DFT results

Zr2CoPtCu2Ga2 (P-4m2); GGA-PBEsol; unit cell volume (Z = 1) 118.1 Å³
PbZrO3 (PZO) (P4mm); PET-OMAD-S (machine-learned potential); unit cell volume (Z = 1) 71.94 Å³
Mg4Cl3FAt4 (I-42m); rVV10; unit cell volume 670.6 Å³; number of formula units Z 2
La2CuPtO6 (P21/m); r²SCAN; unit cell volume (Z = 4) 502.8 Å³
Ga2Al3SbP4 (Cm); r²SCAN; unit cell volume 437.8 Å³; number of formula units Z 2
PtS2Cl6 (P-1); r²SCAN+rVV10; unit cell volume 222.0 Å³; number of formula units Z 1; volume per atom 24.67 Å³
In2Ga2AlSb5 (C222); GGA-PBEsol (remark: doubtful: it relaxed to a cell whose proportions differ from the given one's by over 8%); unit cell volume 1242 Å³; number of formula units Z 4; volume per atom 31.05 Å³
ordered NaBr0.5Cl0.5 (R-3m); r²SCAN; unit cell volume (hexagonal axes, 12 atoms) 289.6 Å³